First-principles data

Calculations on W45Al25Hf15Si15 metallic glass with r2SCAN (remark: a learned potential made the glass; some cells are partly ordered) yield a specific heat capacity in the harmonic approximation at 500 K of 0.200 J g⁻¹ K⁻¹ and a specific heat capacity in the harmonic approximation at 600 K of 0.202 J g⁻¹ K⁻¹.
With r2SCAN+rVV10, we obtain for a-(TiO2)0.758(Nb2O5)0.242 (remark: a learned potential made the glass) a specific heat capacity in the harmonic approximation at 100 K of 0.218 J g⁻¹ K⁻¹, a specific heat capacity in the harmonic approximation at 150 K of 0.346 J g⁻¹ K⁻¹, a specific heat capacity in the harmonic approximation at 200 K of 0.447 J g⁻¹ K⁻¹, a specific heat capacity in the harmonic approximation at 250 K of 0.523 J g⁻¹ K⁻¹, a specific heat capacity in the harmonic approximation at 300 K of 0.580 J g⁻¹ K⁻¹ and a specific heat capacity in the harmonic approximation at 400 K of 0.653 J g⁻¹ K⁻¹.